Computed values

## rock salt YSb in Fm-3m
r²SCAN results
volume of the conventional unit cell (8 atoms): 239.2 Å³
volume per atom: 29.90 Å³

## MgAg2SiS4 in I-42m
DFT-LDA results
volume of the unit cell: 327.4 Å³
number of formula units Z: 2

## NaLi3(SO4)2 in P-3
r²SCAN results
unit cell volume: 146.4 Å³
number of formula units Z: 1

## PrB2O4Cl in P-1
r2SCAN+rVV10 results
cell volume V: 209.1 Å³
number of atoms in the cell: 16

## CaNi2Sb2 in I4/mmm
PET-OMat-S (machine-learned potential) results
cell volume: 205.5 Å³
number of formula units Z: 2
volume per atom: 20.55 Å³

## beta-TeO3
r2SCAN+D3(BJ) results
volume of the unit cell (hexagonal axes): 273.2 Å³
number of formula units Z: 6

## Pt8SnGe in C2/m
MACE-MPA-0 (machine-learned potential) results
cell volume: 348.1 Å³
number of atoms in the cell: 20

## Sr2MgIr2 in Immm
r²SCAN results
unit cell volume (Z = 2): 239.7 Å³

## TiWN2 in R3m
r²SCAN results
unit-cell volume (hexagonal axes, Z = 3): 118.0 Å³

## La2NiP2Se in P-6m2
MACE-MPA-0 (machine-learned potential) results
cell volume V: 185.9 Å³
number of formula units Z: 1

## CaLaAuGa in F-43m
SCAN+rVV10 results
volume of the conventional unit cell: 397.7 Å³
number of atoms in the cell: 16

## Cd4Hg2SeTe5 in Cm
r²SCAN results
volume of the unit cell: 824.3 Å³
number of formula units Z: 2